DFT results

[DFT-HSE06] trigonal ordered Al0.5Ga0.5N [P3m1], (3,3) superlattice: calculated band-gap energy = 4.0 eV
[DFT-r2SCAN] orthorhombic Fe2Ga [Pnma]: Drude plasma energy ħΩ_p = 4.89 eV, root-mean-square Fermi velocity = 5.28 ×10⁵ m/s, resistivity–mean free path product (ρλ) = 13.3 ×10⁻¹⁶ Ω m², minimum unscreened plasma frequency = 4.71 eV, Drude plasma energy (maximum over directions) = 5.06 eV, figure of merit ρλ along the optimal transport axis = 10.9 ×10⁻¹⁶ Ω m²